Compound & Symmetry & Case & Method & Remark & CBM depth below vacuum [eV] \\
\hline
ordered AgTe$_{0.5}$S$_{1.5}$(100) & Cmc2$_1$ & top layer S, then Ag, from the bulk band edges & HSE & - & 3.82 \\
CsErSiS4 & P212121 & (001) surface, ending in Cs over S, from the bulk band edges & HSE & 4f levels left out & 0.30 \\
ordered CuGaTe$_{1.5}$Se$_{0.5}$(11-1) & C2 & top layer CuTe, then GaTe, from the bulk band edges & HSE & - & 3.87 \\
MgSn$_2$O$_3$(100) & Pnma & top layer O, then O and Sn, from the bulk band edges & HSE & - & 2.98 \\
CuBe$_2$GaS$_4$(101) & I-42m & top layer half a plane of Cu, then S, from the bulk band edges & HSE & - & 2.78 \\
Li$_2$ZrF$_6$ (lithium hexafluorozirconate) & P-31m & (11-20) face, slab thickness = 10.0 Å & GGA-PBEsol & - & 2.30 \\
Rb4B9S9 & P-1 & (001) surface, ending in Rb over S, from the bulk band edges & HSE & - & 0.68 \\
Sr6YMn(BO3)6 & P-1 & (3-10) surface, ending in 2 O over O, from the bulk band edges & HSE & - & 2.92 \\
Ba$_2$MnTaO$_6$(110) & I4/mmm & top layer MnTaO$_4$, then Ba$_2$O$_2$, from the bulk band edges & r2SCAN+U & - & 4.44 \\
K$_2$HgCl$_4$(010) & C2/m & slab thickness = 4.2 Å & WC & - & 3.43 \\
AgCuIn$_2$Te$_2$Se$_2$(110) & C2 & top layer Cu, then Se, from the bulk band edges & HSE & - & 4.77 \\
LiAlO2 & I41/amd & (110) surface, 8.2 Å film & LAK & - & 1.76 \\
Sr$_2$ZnNBi(010) & P2$_1$/m & slab thickness = 4.2 Å & vdW-DF-cx & - & 1.42 \\
Sr$_3$Al$_2$N$_4$(101) & Pnna & top layer Sr, then Sr and N, from the bulk band edges & HSE & - & -0.55 \\
scheelite-type scandium vanadate(001) & I4$_1$/a & top layer 2 O, then ScV, from the bulk band edges & r²SCAN & - & 5.28 \\
LiUN2 & I41/amd & (001) surface, 8.3 Å film & HSE & doubtful & 1.36 \\